Simulation summary

DFT-r2SCAN predicts that zirconium oxide(010) (C2/m, no. 12) has a surface energy of 0.96 J/m². When ZrO2 (amorphous) is measured, the mean surface energy is 0.5 J/m² (surface in air, drop solution calorimetry).

DFT-r2SCAN predicts that the (11-20) surface of YCuZnAsP (P3m1) has a surface energy of 0.96 J/m².

r2SCAN+rVV10 gives the (11-20) surface of AuSiP (R3m) a surface energy of 1.05 J/m².

DFT-r2SCAN gives Ga2Os(101) (Fddd, no. 70) a surface energy of 1.84 J/m².

SOGGA predicts that sodium copper trifluoride(001) (Pnma, no. 62) (8.1 Å thick film) (remark: doubtful: it includes the strain energy of another functional's geometry) has a surface energy of 0.33 J/m².

r2SCAN+rVV10 gives AlMg4(015) (Immm, no. 71) a surface energy of 0.72 J/m².

DFT-r2SCAN predicts that AgPd4Mn(001) (P4/mmm, no. 123) has a surface energy of 1.32 J/m².

DFT-r2SCAN gives Zr15ScLiO31(2-11) (P1, no. 1) (remark: may be polar) a surface energy of 1.47 J/m².

r2SCAN+rVV10 gives rhombohedral AlBiO3(11-20) (remark: perhaps lowered by a distortion) a surface energy of 1.27 J/m².

DFT-r2SCAN gives Ga3Nb2Hf3(21-31) (P63/mcm, no. 193) a surface energy of 2.31 J/m².

DFT-r2SCAN predicts that the (001) surface of TaMoC (P4/nmm) (ending in TaC over Mo) has a surface energy of 2.17 J/m².

DFT-r2SCAN predicts that Mn3GeAs4(001) (I-42m, no. 121) has a surface energy of 0.72 J/m².

DFT-r2SCAN gives Ni2Co7(001) (Cmcm, no. 63) a surface energy of 2.21 J/m².

PET-OMat-S (machine-learned potential) predicts that Ni4MgP2(11-20) (R-3m, no. 166) (9.4 Å thick film) has a surface energy of 1.31 J/m².

DFT-r2SCAN gives Th4Al6La3CaSi6O10(0001) (R3m, no. 160) a surface energy of 0.99 J/m².

DFT-r2SCAN gives CuPt8(301) (I4/mmm, no. 139) a surface energy of 1.69 J/m².